{"formula": "MgTeS3", "sg": "R3c", "xc": "r2SCAN+rVV10", "lowest optical vibration at Γ [cm⁻¹]": 94, "highest vibration at Γ, with the longitudinal shift [cm⁻¹]": 362, "mean frequency of the polar vibrations [cm⁻¹]": 153}